Ni4Nb (Imma, No. 74), (001) facet by the study of adsorption in the RPA (on RPBE's orbitals and structures) => E_top − E_other for CO (RPA, most favorable other site) -0.04 eV